Computed values

Calculations on Er2Si2O7 (C2/m) with r2SCAN shifted to the HSE06 gap yield a static index of refraction (electronic only) of 1.71, a high-frequency dielectric constant of 2.91, a n(589 nm) of 1.72, a zero-frequency electronic birefringence Δn(0) of 0.050, a refractive-index anisotropy at 589 nm of 0.052 and an Abbe number (νd) of 68. Calculations on Cu11Y6O24 (P-1) with r²SCAN yield a per-atom electron population of the occupied Y(4d) states of 1.1, a centre of gravity of the occupied Y 4d states with respect to the top of the valence band of -3.77 eV, a per-atom electron population of the occupied Cu(3d) states of 9.1, a centre of gravity of the occupied Cu 3d states with respect to the top of the valence band of -3.54 eV, a per-atom electron population of the occupied O(2p) states of 5.0 and a centre of gravity of the occupied O 2p states with respect to the top of the valence band of -3.52 eV. With r2SCAN+rVV10, we obtain for TlGeVTe3 (P21/m) a magnetization M of 0.33 Bohr magnetons per atom. Calculations on Zn3Au2La (P6/mmm) with Eliashberg theory (on r2SCAN's linear response, with PBEsol's spin-orbit correction) yield a Sommerfeld constant from r2SCAN with any spin-orbit coupling correction included of 15.24 mJ/(mol K²), a r2SCAN superconducting critical temperature from the anisotropic Eliashberg equations with any spin–orbit coupling (SOC) correction applied of 6.4 K, a λep of 1.04, an isotropic Eliashberg Tc of 5.8 K, a r2SCAN pairing gap variation over the Fermi surface, with spin-orbit correction if any of 70 % and a clean-limit London penetration depth (r2SCAN, with any spin-orbit correction) of 55 nm. Calculations on FeAgLaCaO6 (P1) with HSE06 yield a computed direct band gap of 1.06 eV. With HSE06, we obtain for SnFe10Ba3O20 (C2/m) a maximum absolute local magnetic moment on Fe (atomic-sphere integration) of 4.02 Bohr magnetons. With r²SCAN, we obtain for protactinium incorporated on the uranium sublattice (Pa_{U}) in AgUBa3S6 (R-3c) (sublattice concentration 1/4) (remark: doubtful) a computed maximum bandgap in the neighbourhood of the Fermi energy of 1.440 eV. With r²SCAN, we obtain for L12 Rh3Zr (Pm-3m) (+3.6% (111) biaxial strain) a lowest ω_opt(Γ) (< 0 if imaginary) of 114.2 cm^-1.